First-principles data

formula, space group, system, method, remark, result
BeO (beryllium oxide), P63mc, "interstitial germanium diffusion, wurtzite, 4+ charge state", r²SCAN, In r2SCAN another form that isn't compact lies up to 0.2 eV below the one that the barrier counts from, ΔE_m for 3D migration 2.89 eV
GaSb (gallium antimonide), -, "interstitial bromine diffusion, 1+ charge state", HSE, "The final single points moved r2SCAN's barrier by -0.14 eV, so it depends on the k-points, or on which electronic state a run finds; not checked against measurements", ΔE_m for three-dimensional migration 1.22 eV